First-principles data

## Mg2NiCu3 (R-3m), (10-11) surface, ending in NiCu2 over Mg
r2SCAN results
vacuum work function: 4.6 eV

## Cu2S (P4_32_12), Cu self-interstitial, defect formation energy minimized over growth conditions
r2SCAN with HSE06 band edges results
defect formation energy ΔHD,q (q = +1, EF = EV): 0.18 eV
defect formation energy ΔHD,q (q = 0, EF = EV): 1.89 eV
defect formation energy ΔHD,q (q = -1, EF = EV): 3.62 eV

## In2Si2O7 (C2/m)
PBEsol results
lowest optical phonon frequency at Γ (imaginary shown as negative): 106.9 1/cm
relative permittivity εr (electronic contribution, averaged over directions): 3.469
zero-frequency electronic refractive index (directional average): 1.863

## Y3Sc2Ag3 (Immm)
r2SCAN results
C11: 101 GPa
C12: 49.7 GPa
C13: 52.2 GPa
C22: 110 GPa
C23: 33.3 GPa
C33: 114 GPa

## Fe2Pt9Ga (P4/mmm)
r2SCAN results
bulk elastic modulus: 246 GPa

## SnGe3CSi7 (Cm)
PET-OMat-S (machine-learned potential) results
ΔHf: 0.2 eV per atom

## LiDyP4O12 (C2/c), (001) surface, ending in half a plane of O over O, half a plane of O and P, from the bulk band edges
HSE06 results
remark: 4f levels left out
VBM depth below vacuum: 11.0 eV

## calcium fluoride (111) grown on Bi2Se3O10 (110)
r2SCAN+rVV10 with HSE06 band edges results
valence band step from the substrate to the film: -1.78 eV

## Li2AuTl (F-43m)
r2SCAN results
G: 13.7 GPa
tensile modulus: 38.0 GPa
Poisson's ratio σ: 0.38
ρ: 9.66 g/cc
bulk modulus (K): 54.4 GPa
universal anisotropy index A^U: 10

## In2TeSe4 (I4/m), substitutional As impurity at the Te site
HSE06 results
donor level (+1/0) above Ev: 0.67 eV
donor level (+1/0) below Ec: 1.38 eV
acceptor level (0/-1) above Ev: 1.55 eV
acceptor level (0/-1) below Ec: 0.50 eV

## β-NaFeO2-type MgSiN2
r2SCAN results
mean longitudinal optical phonon energy: 104 meV

## Ag2ClBr (Fmm2), (110) surface plane, film 8.1 angstroms in thickness
HSE06 results
computed band gap: 3.5 eV

## K2Co2F7 (Ama2)
r2SCAN+U results
electron density-of-states effective mass: 19 mₑ
effective density of states in the conduction band at 300 K: 2e+21 cm^-3
energy separation to the next conduction band of the same spin: 0.00 eV
effective mass of holes: 29 mₑ
hole DOS effective mass: 16 mₑ
300 K effective density of valence-band states NV: 1.6e+21 cm^-3

## FeNiPt (C2)
r2SCAN+SOC results
spin contribution to the magnetization: 1.26 T

## Mg2Rh6N (Fm-3m)
r2SCAN results
reflectance dip wavelength: 420 nm
reflectivity at the dip: 45 %

## Rb2CuAuC4 (Pmmm)
PBEsol results
relative permittivity εr (electronic contribution, averaged over directions): 3.982
zero-frequency electronic refractive index (directional average): 1.996

## alpha-BeO, interstitial Li
HSE06 results
remark: further charges may be stable
donor level (+1/0) above Ev: 8.53 eV
donor level (+1/0) below Ec: 1.04 eV

## Ti2MoGa (P4/mmm)
r2SCAN results
nearest-neighbour bond length d(Ti–Mo): 2.71 Å
nearest-neighbour bond length d(Ti–Ga): 2.77 Å

## Hf2ON2 (P1), interstitial H, defect formation energy minimized over growth conditions
r2SCAN with HSE06 band edges results
energy of defect formation with the Fermi level at the gap centre: 0.58 eV

## BaSbSe2F (P4/nmm)
r2SCAN+rVV10 shifted to the HSE06 gap results
computed absorption onset energy minus bandgap: 0.00 eV
absorption threshold for vertical transitions at α = 10 μm⁻¹: 0.68 eV
optical absorption coefficient for vertical transitions at a wavelength of 589 nm: 76 per μm
ideal solar cell efficiency for a 0.5 μm thick absorber with direct absorption only: 5.4 %

## ZrTi7N8 (Cmmm), neutral vacancy on the Ti sublattice (site 2 of 4), 32-atom supercell
HISS results
density of states N(E) averaged over approximately EF ± 0.4 eV: 0.260 states/eV per atom

## ZrCoGa (P-62m)
r2SCAN results
ρ: 7.86 g/cc
energy relative to competing phases: 5 meV atom⁻¹
cohesive energy (E_coh): 4.94 eV per atom
density of states at the Fermi energy: 0.60 per eV per atom

## Fr2AgCl5 (I4mm)
r2SCAN+rVV10 results
conduction-band effective mass parallel to the ab plane: 4.5 mₑ

## La4SI5 (C2/m)
r2SCAN+rVV10 results
ρλ along the worst axis: 553 ×10⁻¹⁶ Ω m²

## ZnSc2S4 (Fd-3m)
PBE+D3 results
cell parameter a: 10.412 Å
experimental value: a = 10.483 Å (spinel)

## Mn2FeGa (F-43m)
r2SCAN results
ρ: 7.835 g/cc

## SrAu6Ge2 (C2/m)
r2SCAN results
avg. Bader charge (Sr): 1.50 e
avg. Bader charge (Au): -0.37 e
avg. Bader charge (Ge): 0.37 e

## Pt4GaAl (Cmcm)
r2SCAN results
gallium electric field gradient (Vzz): 0.59 ×10²¹ V/m²
gallium electric field gradient (EFG) asymmetry parameter: 0.30
Ga NQCC (absolute value): 2.44 MHz
frequency of the uppermost Ga NQR line: 1.24 MHz
aluminum electric field gradient (Vzz): 3.38 ×10²¹ V/m²
aluminum electric field gradient (EFG) asymmetry parameter: 0.57

## GeSi11 (R3), Sn substituting for Ge, 1 in 4
vdW-DF2 results
substitution energy E_sub: 0.6 eV

## Zr2MgIn (I4/mmm)
PBEsol results
bulk elastic modulus: 88 GPa

## GaGeAsSe (P3m1)
r2SCAN+rVV10 and r2SCAN results
Fröhlich α (holes): 0.254
h⁺ polaron binding energy: 7.6 meV
mean longitudinal optical phonon energy: 30 meV

## LiCaSnN (I4mm)
r2SCAN results
N(EF): 0.22 per eV per atom